BiSiTe3 [R-3] / r²SCAN+rVV10 / hole mass (in the ab plane) 0.87 m_e / hole mass (along c) 0.38 m_e
C8H12Br4Se [P-1, triclinic] / r²SCAN+rVV10 / hole mass (at 4° from the normal to the ab plane) 6.7 m_e / hole mass (at 13° from [110]) 14 m_e / hole mass (at 9° from [1−10]) 24 m_e
CsCrUS4 [P-1] / r²SCAN+rVV10 / hole mass (at 3° from [110]) 2.8 m_e / hole mass (at 3° from [1−10]) 6.8 m_e
Cd2HgS3 [Cmc21, orthorhombic] / r²SCAN+rVV10 / hole mass (along b) 0.97 m_e / hole mass (along a) 0.98 m_e / hole mass (along c) 1.4 m_e
SnHgTl2Se4 [I-42m, tetragonal] / r²SCAN+rVV10 / hole mass (in the ab plane) 0.39 m_e / hole mass (along c) 1.4 m_e
C2H7GdO8S [P-1, triclinic] / r²SCAN+rVV10 / hole mass (at 12° from a) 13 m_e / hole mass (at 14° from c) 32 m_e
CsAs4F13 [I-4, tetragonal] / r2SCAN / hole mass (in the ab plane) 7.1 m_e / hole mass (along c) 11 m_e
CaRa4S5 [R-3m, rhombohedral] / r²SCAN+rVV10 / hole mass (in the ab plane) 2.6 m_e / hole mass (along c) 2.8 m_e
Fe4CoZnO8 [R3m, rhombohedral] / r²SCAN+U / hole mass (in the ab plane) 1.8 m_e / hole mass (along c) 1.9 m_e
C18H16N6 [P21/c, monoclinic] / r²SCAN+rVV10 / hole mass (at 4° from the normal to the bc plane) 8.7 m_e / hole mass (at 4° from c) 35 m_e
V2RbCs3O7 [C2/m, monoclinic] / r2SCAN / hole mass (at 5° from a) 6.2 m_e / hole mass (along b) 13 m_e
SmNaTe2 [R-3m, rhombohedral] / r²SCAN+rVV10 / hole mass (in the ab plane) 0.43 m_e / hole mass (along c) 1.8 m_e
C12H22O4 [P-1, triclinic] / r²SCAN+rVV10 / hole mass (at 17° from [11−1]) 29 m_e
CaMn2P2 [P-3m1] / r2SCAN / hole mass (in the ab plane) 1.3 m_e / hole mass (along c) 2.4 m_e
MnK3H5 [I4/mcm, tetragonal] / r2SCAN / hole mass (in the ab plane) 14 m_e / hole mass (along c) 19 m_e
C6H8Na2O11S2 [P-1, triclinic] / r²SCAN+rVV10 / hole mass (along a) 2.3 m_e / hole mass (at 19° from the normal to the ac plane) 38 m_e
Cu2RbCs3As2 [Pm, monoclinic] / r²SCAN+rVV10 / hole mass (at 7° from [10−1]) 1.1 m_e / hole mass (along b) 1.4 m_e / hole mass (along [101]) 3.8 m_e
AgCeFrS3 [Cmcm, orthorhombic] / r²SCAN+rVV10 / hole mass (along a) 1.1 m_e / hole mass (along c) 1.8 m_e / hole mass (along b) 1.9 m_e
Li2Cs2SiSe4 [P-1, triclinic] / r²SCAN+rVV10 / hole mass (at 26° from [110]) 1.1 m_e / hole mass (at 18° from c) 2.2 m_e / hole mass (at 29° from the normal to the bc plane) 6.0 m_e
Ti2ON2 [P1, triclinic] / r2SCAN / hole mass (at 4° from [110]) 0.74 m_e / hole mass (at 20° from [011]) 2.7 m_e / hole mass (at 18° from [1−11]) 11 m_e
NaScSe2O6 [Pnma, orthorhombic] / r2SCAN / hole mass (along a) 1.1 m_e / hole mass (along c) 2.1 m_e / hole mass (along b) 7.5 m_e
Ba3GaB3O9 [R-3, rhombohedral] / r2SCAN / hole mass (in the ab plane) 10 m_e / hole mass (along c) 18 m_e
C12H8ClN3OS [P-1, triclinic] / r²SCAN+rVV10 / hole mass (at 14° from b) 15 m_e / hole mass (at 11° from the normal to the bc plane) 26 m_e
Cd(NH3)2Cl2 [C2/m] / r²SCAN+rVV10 / hole mass (at 14° from [101]) 1.6 m_e / hole mass (along b) 1.8 m_e / hole mass (at 25° from [10−1]) 3.3 m_e